We ran r2SCAN meta-GGA on Hf₆Co₅Ru (Immm, orthorhombic) and found that its plasma energy ħω_p is 3.59 eV, its rms electron group velocity at E_F is 4.30 ×10⁵ m/s, its ρ_0λ product is 17.6 ×10⁻¹⁶ Ω m², its smallest principal plasma frequency is 3.26 eV, its maximum plasma frequency is 3.85 eV and its resistivity–mean free path product along the best axis is 15.4 ×10⁻¹⁶ Ω m².